Computed values

Within r2SCAN, SiB4O8 in C2 is found to have a net moment per formula unit of 0.00 μB.